Within r²SCAN+rVV10, InPS4 (No. 20) is found to have a unit cell volume of 569.3 Å³, a number of atoms in the cell of 24 and a volume per atom of 23.72 Å³.
Within r2SCAN, CaSb2O4 (No. 139) is found to have a unit cell volume of 211.7 Å³, a number of atoms in the cell of 14 and a volume per atom of 15.12 Å³.
HfTa4B6 (No. 65) was studied in r2SCAN, where its unit cell volume (22 atoms) equals 238.5 Å³.
Cs2ClBr (No. 123) was studied in PBEsol, where its unit cell volume equals 144.0 Å³, its number of formula units Z equals 1 and its volume per atom equals 36.01 Å³.
Ba2RhNi2 (No. 166) was studied in r2SCAN, where its unit cell volume (hexagonal axes, Z = 3) equals 441.1 Å³.
Within WC, B1 LiH is found to have a unit cell volume (Z = 4) of 64.21 Å³.
Within LDA, Pt2GeSi (No. 8) is found to have a unit cell volume of 488.3 Å³ and a number of atoms in the cell of 32.
double perovskite NaLaMgTeO6 was studied in r2SCAN, where its unit cell volume (Z = 2) equals 242.6 Å³.
Within PET-OMat-S (machine-learned potential), RbMgP (No. 129) is found to have a unit cell volume of 164.6 Å³ and a number of formula units Z of 2.
Within r²SCAN+rVV10, CaGeBi2 (I-42d) is found to have a unit cell volume of 532.3 Å³, a number of atoms in the cell of 16 and a volume per atom of 33.27 Å³.
Within PBEsol, PtPd4 (No. 87) is found to have a unit cell volume of 146.2 Å³ and a number of formula units Z of 2.
Within HISS, La2CuGeAl6 (P4mm) is found to have a unit cell volume of 201.0 Å³ and a number of atoms in the cell of 10.
Within r²SCAN+rVV10, orthorhombic MgSiN2 (No. 33) is found to have a unit cell volume of 168.5 Å³ and a number of atoms in the cell of 16.
C4H6N2S2Sn (Pmmn) was studied in r²SCAN+rVV10+SOC, where its unit cell volume (Z = 2) equals 403.9 Å³.
Within LDA, CoP (Pnma) is found to have a unit cell volume of 87.08 Å³ and a number of atoms in the cell of 8.
TaSiC2 (No. 25) was studied in rev-vdW-DF2, where its unit cell volume equals 46.45 Å³ and its number of atoms in the cell equals 4.